[DD-RSH-CAM with spin-orbit coupling] tetragonal TlBi2O4Br (P4/mmm, No. 123): computed VBM–CBM gap = 2.45 eV